According to DFT-PBEsol, MgSiO₃ [C2/m] has a cell volume V of 183.2 Å³ and a number of atoms in the cell of 20. According to r²SCAN+rVV10, YGeCl [P4/nmm] has a cell volume V (6 atoms) of 126.6 Å³. At the DFT-r2SCAN level, Mg2Hf3GeO10 [Cm] shows a cell volume V (32 atoms) of 403.7 Å³. At the r²SCAN+rVV10 level, C6H18ClN3O7S [P31c] shows a cell volume V of 563.0 Å³ and a number of atoms in the cell of 72.